DFT results

Crystal  Symmetry  Theory  Electric field gradient V_zz at S [×10²¹ V/m²]  EFG asymmetry parameter η at the S site  abs(C_Q) for S [MHz]  Highest S NQR frequency [MHz]
Ti2Se2S  R-3m, No. 166  r2SCAN+rVV10  -1.14  0.00  1.91  0.953